First-principles data

Within DFT (PBE), rhenium cobalt phosphide (ReCoP) [Pnma] is found to have a volume of the conventional unit cell (12 atoms) of 143.2 Å³. FrAtBr2 [R-3m] was studied in r²SCAN+rVV10, where its volume of the conventional unit cell (hexagonal axes) equals 487.9 Å³ and its number of atoms in the cell equals 12. magnesium cadmium zinc oxide (MgCdZn6O8) [Cm] was studied in SevenNet-l3i5 (machine-learned potential), where its volume of the conventional unit cell equals 413.2 Å³ and its number of formula units Z equals 2. Sr2CdSi2O7 [P-42_1m] was studied in DFT (r2SCAN), where its volume of the conventional unit cell (24 atoms) equals 355.4 Å³.